DFT results

| crystal | symmetry | functional | remark | result |
|---|---|---|---|---|
| CdS(000-1)–Hf2Ga3 interface | - | r2SCAN | - | interface energy 0.22 J/m² |
| ordered SiTe0.875Se0.125 | R3m | r2SCAN+rVV10 | without scattering by electrons | lattice thermal conductivity along a at 300 K by the Boltzmann equation in r2SCAN 4.50 W/(m K); lattice thermal conductivity along b at 300 K by the Boltzmann equation in r2SCAN 4.50 W/(m K); lattice thermal conductivity along c at 300 K by the Boltzmann equation in r2SCAN 3.29 W/(m K); mean lattice thermal conductivity with one isotope of each element at 300 K by the Boltzmann equation in r2SCAN 4.15 W/(m K); lattice thermal conductivity in its best direction at 300 K by the Boltzmann equation in r2SCAN 4.50 W/(m K) |